crystal & space group & method & remark & result \\
\hline
CsLiZnCl4 & I-4 & r2SCANh & - & net magnetisation 0.00 μB per formula unit \\
NiPtCo$_6$ & P-6m2 & LAK & - & net moment 12.07 μB/formula unit \\
Sr$_6$As$_2$PSe & P2$_1$/c & r2SCAN+rVV10 & - & total magnetic moment 0.97 μB per formula unit \\
Co$_2$Th & P6/mmm & r2SCAN+rVV10 & - & total magnetic moment per formula unit 0.00 μB \\
RhBaSF & P4/nmm & PBE & - & net magnetisation 1.03 μB per formula unit \\
Ti3PtN & Pm-3m & r2SCAN & - & magnetic moment per formula unit 0.00 μB \\
VSb$_2$ & I4/mcm & LDA & - & net magnetic moment 0.00 μB per formula unit \\
Sn$_3$BaO$_4$ & P-62c & r2SCANh & - & total magnetic moment per formula unit 0.00 μB \\
Sb$_2$S$_3$ & R-3m & r2SCAN+D4 & - & net magnetisation 0.00 μB per formula unit \\
SrCoF4 & I4/mcm & r2SCAN & other calculations of this phase find no net moment & total magnetic moment 3.0 μB/formula unit \\
potarite (HgPd) & - & r2SCAN & - & total magnetic moment per formula unit 0.00 μB \\
CdBaCl$_4$ & I4$_1$/a & r2SCAN+D3 & - & magnetic moment 0.00 μB/formula unit \\
SrFeO2F & Imma & r2SCAN & - & net magnetic moment 0.00 μB per formula unit \\
SnMnPd$_2$ & Fm-3m & r2SCAN+D3 & - & net magnetic moment 4.4 μB per formula unit \\
ThClF$_3$ & Cmcm & HSE06 & - & total spin moment 0.00 μB/formula unit \\
Ti$_2$ScN & Cmmm & r2SCAN & - & magnetic moment per formula unit 0.00 μB \\